Simulation summary

At the r²SCAN level, Ru2MnGa intermetallic (P4/mmm) shows a field gradient Vzz (Ru) of -1.92 ×10²¹ V/m², a field gradient's asymmetry (Ru) of 0.00, a quadrupole coupling size (Ru) of 21.3 MHz, a highest NQR line (Ru) of 6.40 MHz, a field gradient Vzz (Mn) of 0.96 ×10²¹ V/m² and a field gradient's asymmetry (Mn) of 0.00.